First-principles data

trigonal TaNbMoP₃ (tantalum niobium molybdenum phosphide) (P3m1, no. 156) by DFT (r2SCAN) => basal-plane ρλ 17.15 10⁻¹⁶ Ω m², ρλ figure of merit for c-axis transport 24.18 10⁻¹⁶ Ω m², Poisson's ratio (Voigt–Reuss–Hill average) 0.237, longitudinal wave speed c_L in a polycrystal 6.809 km s⁻¹, transverse acoustic velocity v_T in polycrystalline form 3.998 km s⁻¹, θ_D^el 530.5 K
tetragonal VWN (vanadium tungsten nitride) (P4/nmm, no. 129) by DFT (PBEsol) => basal-plane ρλ 5.885 10⁻¹⁶ Ω m², ρλ figure of merit for c-axis transport 47.67 10⁻¹⁶ Ω m², Poisson's ratio (Voigt–Reuss–Hill average) 0.286, longitudinal wave speed c_L in a polycrystal 6.537 km s⁻¹, transverse acoustic velocity v_T in polycrystalline form 3.579 km s⁻¹, θ_D^el 536.3 K
fcc Ca (Fm3̄m, no. 225), -4.5% biaxial strain parallel to (001), zero out-of-plane strain by DFT (r2SCAN) => basal-plane ρλ 12.85 10⁻¹⁶ Ω m², ρλ figure of merit for c-axis transport 13.08 10⁻¹⁶ Ω m², strain energy 22.74 meV atom⁻¹, average in-plane stress (σ_xx + σ_yy)/2 (tensile > 0) -2.052 GPa
hcp Y (P6₃/mmc, no. 194), at a pressure of 1.5 GPa by DFT (PBEsol) => basal-plane ρλ 13.18 10⁻¹⁶ Ω m², ρλ figure of merit for c-axis transport 5.839 10⁻¹⁶ Ω m²
hcp Li, +3% [0001] uniaxial strain by DFT (PBE) => basal-plane ρλ 9.289 10⁻¹⁶ Ω m², ρλ figure of merit for c-axis transport 10.81 10⁻¹⁶ Ω m²
hexagonal intermetallic AlCu₃ (P6̄m2, no. 187), lattice fixed to that of NiCu₃ by DFT (r2SCAN) => basal-plane ρλ 9.151 10⁻¹⁶ Ω m², ρλ figure of merit for c-axis transport 9.056 10⁻¹⁶ Ω m²
hexagonal B₂Mg, +0.8% [0001] uniaxial strain by DFT (PBE) => basal-plane ρλ 8.391 10⁻¹⁶ Ω m², ρλ figure of merit for c-axis transport 11.13 10⁻¹⁶ Ω m², strain energy 0.521 meV atom⁻¹, uniaxial tensile stress (negative in compression) 1.930 GPa
rhombohedral intermetallic Ta₂Mo₃ (R3̄m, no. 166) by DFT (r2SCAN) => basal-plane ρλ 9.188 10⁻¹⁶ Ω m², ρλ figure of merit for c-axis transport 11.27 10⁻¹⁶ Ω m², Poisson's ratio (Voigt–Reuss–Hill average) 0.317, longitudinal wave speed c_L in a polycrystal 5.421 km s⁻¹, transverse acoustic velocity v_T in polycrystalline form 2.808 km s⁻¹, θ_D^el 367.7 K
AlB2-type YB2 (P6/mmm), -2.4% biaxial strain in the (0001) plane by DFT (PBE) => basal-plane ρλ 9.348 10⁻¹⁶ Ω m², ρλ figure of merit for c-axis transport 13.82 10⁻¹⁶ Ω m², strain energy 17.36 meV atom⁻¹, average in-plane stress (σ_xx + σ_yy)/2 (tensile > 0) -9.697 GPa
Ti2Li (I4/mmm) by DFT (r2SCAN) => basal-plane ρλ 18.62 10⁻¹⁶ Ω m², ρλ figure of merit for c-axis transport 13.73 10⁻¹⁶ Ω m²
hexagonal MoP, at a pressure of 4 GPa by DFT (r2SCAN) => basal-plane ρλ 12.91 10⁻¹⁶ Ω m², ρλ figure of merit for c-axis transport 9.101 10⁻¹⁶ Ω m²
hexagonal intermetallic YGa₂ (P6/mmm, no. 191), (0001)-plane biaxial strain: +2.4% by DFT (r2SCAN) => basal-plane ρλ 14.31 10⁻¹⁶ Ω m², ρλ figure of merit for c-axis transport 10.80 10⁻¹⁶ Ω m²
D022 Al₃Ti (I4/mmm, no. 139), +0.8% [001] uniaxial strain by DFT (PBEsol) => basal-plane ρλ 13.90 10⁻¹⁶ Ω m², ρλ figure of merit for c-axis transport 15.42 10⁻¹⁶ Ω m², strain energy 0.595 meV atom⁻¹, uniaxial tensile stress (negative in compression) 1.732 GPa
hexagonal ScC₂ (scandium carbide) (P6/mmm, no. 191) by r²SCAN+D3(BJ) => basal-plane ρλ 8.031 10⁻¹⁶ Ω m², ρλ figure of merit for c-axis transport 5.679 10⁻¹⁶ Ω m²
B11 TiAu (P4/nmm) by DFT (PBEsol) => basal-plane ρλ 11.29 10⁻¹⁶ Ω m², ρλ figure of merit for c-axis transport 25.89 10⁻¹⁶ Ω m²
trigonal HfWTiC₃ (hafnium tungsten titanium carbide) (P3m1, no. 156) by DFT (PBEsol) => basal-plane ρλ 14.11 10⁻¹⁶ Ω m², ρλ figure of merit for c-axis transport 15.68 10⁻¹⁶ Ω m², Poisson's ratio (Voigt–Reuss–Hill average) 0.215, longitudinal wave speed c_L in a polycrystal 7.092 km s⁻¹, transverse acoustic velocity v_T in polycrystalline form 4.275 km s⁻¹, θ_D^el 638.4 K
NbGa3 (I4/mmm) by DFT (PBEsol) => basal-plane ρλ 51.36 10⁻¹⁶ Ω m²
WTiC2 (P-6m2), on the lattice of WMoC2 by DFT (r2SCAN) => basal-plane ρλ 11.76 10⁻¹⁶ Ω m², ρλ figure of merit for c-axis transport 11.23 10⁻¹⁶ Ω m²
WMo2 (I4/mmm) by DFT (PBEsol) => basal-plane ρλ 6.792 10⁻¹⁶ Ω m², ρλ figure of merit for c-axis transport 6.479 10⁻¹⁶ Ω m²
tetragonal intermetallic NbW₂ (I4/mmm, no. 139) by DFT-LDA => basal-plane ρλ 8.498 10⁻¹⁶ Ω m², ρλ figure of merit for c-axis transport 10.08 10⁻¹⁶ Ω m²
hcp Os, at a pressure of 3 GPa by DFT (r2SCAN) => basal-plane ρλ 6.479 10⁻¹⁶ Ω m², ρλ figure of merit for c-axis transport 4.322 10⁻¹⁶ Ω m²
B2 YZn, -3% [001] uniaxial strain by DFT (r2SCAN) => basal-plane ρλ 11.24 10⁻¹⁶ Ω m², ρλ figure of merit for c-axis transport 11.94 10⁻¹⁶ Ω m², strain energy 3.981 meV atom⁻¹, uniaxial tensile stress (negative in compression) -1.909 GPa
fcc Pd, +2.25% biaxial strain parallel to (001), zero out-of-plane strain by DFT-LDA => basal-plane ρλ 4.131 10⁻¹⁶ Ω m², ρλ figure of merit for c-axis transport 4.174 10⁻¹⁶ Ω m²
rock-salt SnAs (Fm-3m), -1% uniaxial strain along [001] by DFT (PBEsol) => basal-plane ρλ 9.425 10⁻¹⁶ Ω m², ρλ figure of merit for c-axis transport 8.890 10⁻¹⁶ Ω m², strain energy 1.272 meV atom⁻¹, uniaxial tensile stress (negative in compression) -1.770 GPa
Y2B (R-3m), on the lattice of Y2C by DFT-LDA => basal-plane ρλ 9.279 10⁻¹⁶ Ω m², ρλ figure of merit for c-axis transport 14.87 10⁻¹⁶ Ω m²
fcc Cu, +3% [111] uniaxial strain, lateral dimensions fixed by LDA (VWN) => basal-plane ρλ 6.637 10⁻¹⁶ Ω m², ρλ figure of merit for c-axis transport 6.703 10⁻¹⁶ Ω m²
hexagonal WVC₂ (tungsten vanadium carbide) (P6̄m2, no. 187) by DFT (r2SCAN) => basal-plane ρλ 14.35 10⁻¹⁶ Ω m², ρλ figure of merit for c-axis transport 4.560 10⁻¹⁶ Ω m²
AlB2-type B₂V (P6/mmm, no. 191), at a pressure of 15 GPa by DFT-LDA => basal-plane ρλ 7.263 10⁻¹⁶ Ω m², ρλ figure of merit for c-axis transport 6.100 10⁻¹⁶ Ω m²
tetragonal Pt₂Si by DFT (PBEsol) => basal-plane ρλ 16.96 10⁻¹⁶ Ω m², ρλ figure of merit for c-axis transport 6.205 10⁻¹⁶ Ω m²
rock-salt CNb, +3% biaxial strain parallel to (001), zero out-of-plane strain by DFT (r2SCAN) => basal-plane ρλ 7.486 10⁻¹⁶ Ω m², ρλ figure of merit for c-axis transport 7.257 10⁻¹⁶ Ω m², strain energy 45.96 meV atom⁻¹, average in-plane stress (σ_xx + σ_yy)/2 (tensile > 0) 20.11 GPa
body-centered tetragonal In, (001)-plane biaxial strain: +0.5% by AM05 => basal-plane ρλ 6.938 10⁻¹⁶ Ω m², ρλ figure of merit for c-axis transport 7.541 10⁻¹⁶ Ω m², strain energy 0.070 meV atom⁻¹, average in-plane stress (σ_xx + σ_yy)/2 (tensile > 0) 0.185 GPa
α-Ti by WC => basal-plane ρλ 12.37 10⁻¹⁶ Ω m², ρλ figure of merit for c-axis transport 9.863 10⁻¹⁶ Ω m²